Simulation summary

r²SCAN gives barium cobalt iridium arsenide (BaCoIrAs2) (space group No. 119) a principal component of the electric field gradient at the arsenic site of -1.15 ×10²¹ V/m², an EFG asymmetry (As) of 0.72, an As quadrupolar coupling constant C_Q (absolute value) of 8.64 MHz and a highest NQR transition frequency for As of 4.67 MHz.
r²SCAN gives intermetallic Ca2Pt3Cu (space group No. 194) a principal component of the electric field gradient at the calcium site of -0.64 ×10²¹ V/m², an EFG asymmetry (Ca) of 0.00, a Ca quadrupolar coupling constant C_Q (absolute value) of 0.633 MHz, a highest NQR transition frequency for Ca of 0.136 MHz, a principal component of the electric field gradient at the copper site of -5.38 ×10²¹ V/m² and an EFG asymmetry (Cu) of 0.00.
r2SCAN+rVV10 predicts that BaMnS2 (space group P4/nmm) has a principal component of the electric field gradient at the barium site of 0.56 ×10²¹ V/m², an EFG asymmetry (Ba) of 0.41, a Ba quadrupolar coupling constant C_Q (absolute value) of 3.22 MHz, a highest NQR transition frequency for Ba of 1.65 MHz, a principal component of the electric field gradient at the manganese site of -0.124 ×10²¹ V/m² and an EFG asymmetry (Mn) of 0.81.
r²SCAN predicts that intermetallic FeIrZn (space group No. 44) has a principal component of the electric field gradient at the iron site of 1.64 ×10²¹ V/m², a principal component of the electric field gradient at the zinc site of 3.03 ×10²¹ V/m², an EFG asymmetry (Zn) of 0.18, a Zn quadrupolar coupling constant C_Q (absolute value) of 8.94 MHz and a highest NQR transition frequency for Zn of 2.66 MHz.
r²SCAN gives intermetallic CoRh6Ir5 (space group No. 71) a principal component of the electric field gradient at the cobalt site of -1.93 ×10²¹ V/m², a Co quadrupolar coupling constant C_Q (absolute value) of 19.6 MHz and a highest NQR transition frequency for Co of 4.18 MHz.
r²SCAN predicts that intermetallic Zr6SnBi (space group No. 38) has a principal component of the electric field gradient at the tin site of 2.26 ×10²¹ V/m², an EFG asymmetry (Sn) of 0.17, a principal component of the electric field gradient at the bismuth site of 8.05 ×10²¹ V/m², an EFG asymmetry (Bi) of 0.20, a Bi quadrupolar coupling constant C_Q (absolute value) of 82.2 MHz and a highest NQR transition frequency for Bi of 13.7 MHz.
r²SCAN predicts that magnesium copper silicide (MgCuSi) (space group No. 44) has a principal component of the electric field gradient at the copper site of 4.71 ×10²¹ V/m², an EFG asymmetry (Cu) of 0.02, a Cu quadrupolar coupling constant C_Q (absolute value) of 25.1 MHz, a highest NQR transition frequency for Cu of 12.5 MHz, a principal component of the electric field gradient at the silicon site of 3.72 ×10²¹ V/m² and an EFG asymmetry (Si) of 0.03.
r2SCAN+rVV10 gives Bi3SeCl7 (space group No. 156) a principal component of the electric field gradient at the bismuth site of -36.8 ×10²¹ V/m², an EFG asymmetry (Bi) of 0.05, a Bi quadrupolar coupling constant C_Q (absolute value) of 375 MHz, a highest NQR transition frequency for Bi of 62.5 MHz, a principal component of the electric field gradient at the selenium site of 0.98 ×10²¹ V/m² and an EFG asymmetry (Se) of 0.00.
r2SCAN+rVV10 gives La5As4N (space group No. 79) a principal component of the electric field gradient at the arsenic site of -1.97 ×10²¹ V/m², an EFG asymmetry (As) of 0.18, an As quadrupolar coupling constant C_Q (absolute value) of 14.8 MHz, a highest NQR transition frequency for As of 7.45 MHz, a principal component of the electric field gradient at the nitrogen site of -1.28 ×10²¹ V/m² and an EFG asymmetry (N) of 0.00.
r²SCAN gives AgRuCl6 (space group R-3) a principal component of the electric field gradient at the silver site of -1.15 ×10²¹ V/m², an EFG asymmetry (Ag) of 0.25, a principal component of the electric field gradient at the ruthenium site of 1.41 ×10²¹ V/m², an EFG asymmetry (Ru) of 0.04, a Ru quadrupolar coupling constant C_Q (absolute value) of 15.6 MHz and a highest NQR transition frequency for Ru of 4.69 MHz.
r²SCAN predicts that intermetallic Sc4Ni2Zn5 (space group No. 10) has a principal component of the electric field gradient at the nickel site of 6.91 ×10²¹ V/m², an EFG asymmetry (Ni) of 0.24, a Ni quadrupolar coupling constant C_Q (absolute value) of 27.1 MHz and a highest NQR transition frequency for Ni of 13.7 MHz.
r2SCAN+rVV10 gives sodium barium tantalum selenide (NaBaTaSe4) (space group No. 11) a principal component of the electric field gradient at the sodium site of 0.41 ×10²¹ V/m², an EFG asymmetry (Na) of 0.10, a Na quadrupolar coupling constant C_Q (absolute value) of 1.02 MHz, a highest NQR transition frequency for Na of 0.513 MHz, a principal component of the electric field gradient at the barium site of -5.08 ×10²¹ V/m² and an EFG asymmetry (Ba) of 0.37.
r²SCAN gives intermetallic HfAgIn2 (space group No. 123) a principal component of the electric field gradient at the hafnium site of 20.1 ×10²¹ V/m², an EFG asymmetry (Hf) of 0.00, a Hf quadrupolar coupling constant C_Q (absolute value) of 1634 MHz, a highest NQR transition frequency for Hf of 350 MHz, a principal component of the electric field gradient at the silver site of 0.71 ×10²¹ V/m² and an EFG asymmetry (Ag) of 0.00.
r2SCAN+U gives Sr2Pb2CuFeO6 (space group No. 26) a principal component of the electric field gradient at the strontium site of -1.93 ×10²¹ V/m², an EFG asymmetry (Sr) of 0.55, a Sr quadrupolar coupling constant C_Q (absolute value) of 14.2 MHz, a highest NQR transition frequency for Sr of 2.31 MHz, a principal component of the electric field gradient at the lead site of -44.0 ×10²¹ V/m² and an EFG asymmetry (Pb) of 0.48.
r2SCAN+rVV10 gives lithium cerium telluride (Li3CeTe3) (space group No. 148) a principal component of the electric field gradient at the lithium site of -0.016 ×10²¹ V/m², an EFG asymmetry (Li) of 0.57, a Li quadrupolar coupling constant C_Q (absolute value) of 0.016 MHz, a highest NQR transition frequency for Li of 0.008 MHz, a principal component of the electric field gradient at the tellurium site of 3.45 ×10²¹ V/m² and an EFG asymmetry (Te) of 0.51.
r²SCAN gives La4SiO8 (space group No. 62) a principal component of the electric field gradient at the silicon site of 1.09 ×10²¹ V/m² and an EFG asymmetry (Si) of 0.17.
r²SCAN gives KAgCO3 (space group Ibca) a principal component of the electric field gradient at the potassium site of 0.95 ×10²¹ V/m², an EFG asymmetry (K) of 0.42, a K quadrupolar coupling constant C_Q (absolute value) of 1.39 MHz, a highest NQR transition frequency for K of 0.713 MHz, a principal component of the electric field gradient at the silver site of -18.0 ×10²¹ V/m² and an EFG asymmetry (Ag) of 0.00.
r²SCAN predicts that barium bismuth oxide (BaBiO3) (space group No. 148) has a principal component of the electric field gradient at the oxygen site of 9.78 ×10²¹ V/m², an EFG asymmetry (O) of 0.23, an O quadrupolar coupling constant C_Q (absolute value) of 6.05 MHz and a highest NQR transition frequency for O of 1.80 MHz.
r2SCAN+rVV10 gives yttrium aluminum selenide (Y4AlSe2) (space group No. 63) a principal component of the electric field gradient at the aluminum site of -0.84 ×10²¹ V/m², an EFG asymmetry (Al) of 0.56, an Al quadrupolar coupling constant C_Q (absolute value) of 2.98 MHz, a highest NQR transition frequency for Al of 0.846 MHz, a principal component of the electric field gradient at the selenium site of -2.30 ×10²¹ V/m² and an EFG asymmetry (Se) of 0.24.
r²SCAN predicts that CuF3 (space group R-3c) has a principal component of the electric field gradient at the copper site of -0.29 ×10²¹ V/m², an EFG asymmetry (Cu) of 0.00, a Cu quadrupolar coupling constant C_Q (absolute value) of 1.53 MHz, a highest NQR transition frequency for Cu of 0.763 MHz, a principal component of the electric field gradient at the fluorine site of 20.7 ×10²¹ V/m² and an EFG asymmetry (F) of 0.33.
r2SCAN+rVV10 predicts that CeTe4Br6 (space group No. 12) has a principal component of the electric field gradient at the cerium site of -3.80 ×10²¹ V/m² and an EFG asymmetry (Ce) of 0.58.
r²SCAN gives intermetallic Ca2AgAu3 (space group No. 8) a principal component of the electric field gradient at the silver site of 6.80 ×10²¹ V/m² and an EFG asymmetry (Ag) of 0.39.
r2SCAN+U predicts that Ba2Zn2Ga2Cr7Sn2O22 (space group No. 164) has a principal component of the electric field gradient at the barium site of 2.32 ×10²¹ V/m², an EFG asymmetry (Ba) of 0.00, a Ba quadrupolar coupling constant C_Q (absolute value) of 13.3 MHz, a highest NQR transition frequency for Ba of 6.63 MHz, a principal component of the electric field gradient at the zinc site of 1.48 ×10²¹ V/m² and an EFG asymmetry (Zn) of 0.00.
r²SCAN predicts that lanthanum yttrium manganese silicide (LaYMn4Si4) (space group No. 123) has a principal component of the electric field gradient at the manganese site of 0.29 ×10²¹ V/m², an EFG asymmetry (Mn) of 0.45, a Mn quadrupolar coupling constant C_Q (absolute value) of 2.35 MHz and a highest NQR transition frequency for Mn of 0.678 MHz.
r²SCAN predicts that magnesium manganese cobalt carbide (MgMnCo2C) (space group No. 123) has a principal component of the electric field gradient at the magnesium site of 0.23 ×10²¹ V/m², an EFG asymmetry (Mg) of 0.11, a Mg quadrupolar coupling constant C_Q (absolute value) of 1.13 MHz, a highest NQR transition frequency for Mg of 0.338 MHz, a principal component of the electric field gradient at the manganese site of -13.4 ×10²¹ V/m² and an EFG asymmetry (Mn) of 0.01.
r2SCAN+rVV10 predicts that Ba8As4OF2 (space group I4/mmm) has a principal component of the electric field gradient at the oxygen site of 6.15 ×10²¹ V/m², an EFG asymmetry (O) of 0.00, an O quadrupolar coupling constant C_Q (absolute value) of 3.81 MHz, a highest NQR transition frequency for O of 1.14 MHz, a principal component of the electric field gradient at the fluorine site of -2.24 ×10²¹ V/m² and an EFG asymmetry (F) of 0.00.
r²SCAN gives calcium copper sulfide (CaCu2S2) (space group No. 141) a principal component of the electric field gradient at the calcium site of -0.113 ×10²¹ V/m², an EFG asymmetry (Ca) of 0.00, a Ca quadrupolar coupling constant C_Q (absolute value) of 0.112 MHz, a highest NQR transition frequency for Ca of 0.024 MHz, a principal component of the electric field gradient at the copper site of -10.3 ×10²¹ V/m² and an EFG asymmetry (Cu) of 0.08.
r²SCAN predicts that intermetallic BaYZn4 (space group No. 191) has a principal component of the electric field gradient at the barium site of -13.2 ×10²¹ V/m², an EFG asymmetry (Ba) of 0.00, a Ba quadrupolar coupling constant C_Q (absolute value) of 75.2 MHz, a highest NQR transition frequency for Ba of 37.6 MHz, a principal component of the electric field gradient at the yttrium site of 4.01 ×10²¹ V/m² and an EFG asymmetry (Y) of 0.00.
r²SCAN gives Ta5W4Zn (space group P4/mmm) a principal component of the electric field gradient at the zinc site of -0.01 ×10²¹ V/m².
r²SCAN gives intermetallic Ni6Rh2Zn (space group No. 12) a principal component of the electric field gradient at the rhodium site of -1.64 ×10²¹ V/m², an EFG asymmetry (Rh) of 0.69, a principal component of the electric field gradient at the zinc site of 2.35 ×10²¹ V/m², an EFG asymmetry (Zn) of 0.10, a Zn quadrupolar coupling constant C_Q (absolute value) of 6.94 MHz and a highest NQR transition frequency for Zn of 2.08 MHz.
r²SCAN predicts that ZrNi2Pt (space group P4/mmm) has a principal component of the electric field gradient at the zirconium site of 2.72 ×10²¹ V/m², an EFG asymmetry (Zr) of 0.00, a Zr quadrupolar coupling constant C_Q (absolute value) of 11.6 MHz, a highest NQR transition frequency for Zr of 3.48 MHz, a principal component of the electric field gradient at the nickel site of 2.86 ×10²¹ V/m² and an EFG asymmetry (Ni) of 0.98.
r²SCAN gives Ir2NiGe (space group Fmmm) a principal component of the electric field gradient at the nickel site of -1.61 ×10²¹ V/m², an EFG asymmetry (Ni) of 0.95, a Ni quadrupolar coupling constant C_Q (absolute value) of 6.32 MHz, a highest NQR transition frequency for Ni of 3.61 MHz, a principal component of the electric field gradient at the germanium site of 1.53 ×10²¹ V/m² and an EFG asymmetry (Ge) of 0.67.